Simulation summary

We ran rSCAN on HfSi in F-43m, #216 (remark: doubtful: it includes the strain energy of another functional's geometry) and found that its energy relative to the Pnma structure is 1309 meV/atom.